DFT results

crystal, space group, functional, result
CrFeCoO4, Imma, r2SCAN+U shifted to the HSE06 gap, static refractive index n(0) 2.25; optical dielectric constant 5.07; n(589 nm) 2.39; Δn (long-wavelength limit) 0.078; 589 nm birefringence 0.098; Vd 10
Y2OSe2, Pnma, r2SCAN shifted to the HSE06 gap, static refractive index n(0) 2.45; optical dielectric constant 6.03; n(589 nm) 2.61; Δn (long-wavelength limit) 0.171; 589 nm birefringence 0.217; optical absorption edge at 1 μm⁻¹ (direct transitions only) 3.09 eV
Sr3TeO6, R-3, r2SCAN shifted to the HSE06 gap, static refractive index n(0) 1.81; optical dielectric constant 3.27; n(589 nm) 1.83; Δn (long-wavelength limit) 0.017; 589 nm birefringence 0.017; Vd 50
CdGaBO4, I-4, r2SCAN shifted to the HSE06 gap, static refractive index n(0) 1.77; optical dielectric constant 3.12; n(589 nm) 1.79; Δn (long-wavelength limit) 0.021; 589 nm birefringence 0.021; Vd 44
AcLiNI, R3m, r2SCAN+rVV10 shifted to the HSE06 gap, static refractive index n(0) 2.29; optical dielectric constant 5.23; n(589 nm) 2.42; Δn (long-wavelength limit) 0.210; 589 nm birefringence 0.263; optical absorption edge at 1 μm⁻¹ (direct transitions only) 3.14 eV
Cu3FrSeS, P3m1, r2SCAN+rVV10 shifted to the HSE06 gap, static refractive index n(0) 2.23; optical dielectric constant 4.96; n(589 nm) 2.44; Δn (long-wavelength limit) 0.225; 589 nm birefringence 0.413; optical absorption edge at 1 μm⁻¹ (direct transitions only) 2.65 eV
CrLiCsO4, P2_1/c, r2SCAN shifted to the HSE06 gap, static refractive index n(0) 1.83; optical dielectric constant 3.36; n(589 nm) 1.89; Δn (long-wavelength limit) 0.014; 589 nm birefringence 0.017; Vd 20
NpHgAgCl6, P312, r2SCAN+rVV10 shifted to the HSE06 gap, static refractive index n(0) 2.09; optical dielectric constant 4.39; n(589 nm) 2.56; Δn (long-wavelength limit) 0.072; 589 nm birefringence 0.267; optical absorption edge at 1 μm⁻¹ (direct transitions only) 1.72 eV
ZnK4P2, R-3m, r2SCAN+rVV10 shifted to the HSE06 gap, static refractive index n(0) 2.19; optical dielectric constant 4.82; n(589 nm) 2.53; Δn (long-wavelength limit) 0.468; 589 nm birefringence 0.751; optical absorption edge at 1 μm⁻¹ (direct transitions only) 2.47 eV
ZnCaOS, P6_3mc, r2SCAN shifted to the HSE06 gap, static refractive index n(0) 2.08; optical dielectric constant 4.35; n(589 nm) 2.15; Δn (long-wavelength limit) 0.099; 589 nm birefringence 0.113; Vd 24
LuBa2O3Br, P4/nmm, r2SCAN shifted to the HSE06 gap, static refractive index n(0) 1.90; optical dielectric constant 3.62; n(589 nm) 1.93; Δn (long-wavelength limit) 0.038; 589 nm birefringence 0.041; Vd 42
GaAgSiSe4, I-4, r2SCAN+rVV10 shifted to the HSE06 gap, static refractive index n(0) 2.62; optical dielectric constant 6.86; n(589 nm) 2.82; Δn (long-wavelength limit) 0.039; 589 nm birefringence 0.033; Vd 9.5
TaAg3O4, C2/c, r2SCAN shifted to the HSE06 gap, static refractive index n(0) 2.20; optical dielectric constant 4.84; n(589 nm) 2.33; Δn (long-wavelength limit) 0.078; 589 nm birefringence 0.155; optical absorption edge at 1 μm⁻¹ (direct transitions only) 2.56 eV
V2FeO6, P4_2nm, r2SCAN+U shifted to the HSE06 gap, static refractive index n(0) 2.83; optical dielectric constant 8.01; n(589 nm) 3.25; Δn (long-wavelength limit) 0.095; 589 nm birefringence 0.177; optical absorption edge at 1 μm⁻¹ (direct transitions only) 2.30 eV
Sc5RbTe8, C2/m, r2SCAN+rVV10 shifted to the HSE06 gap, static refractive index n(0) 3.05; optical dielectric constant 9.29; n(589 nm) 4.01; Δn (long-wavelength limit) 0.159; 589 nm birefringence 0.490; optical absorption edge at 1 μm⁻¹ (direct transitions only) 1.45 eV
MgNa2GeSe4, I-42m, r2SCAN shifted to the HSE06 gap, static refractive index n(0) 2.34; optical dielectric constant 5.48; n(589 nm) 2.48; Δn (long-wavelength limit) 0.128; 589 nm birefringence 0.151; optical absorption edge at 1 μm⁻¹ (direct transitions only) 3.36 eV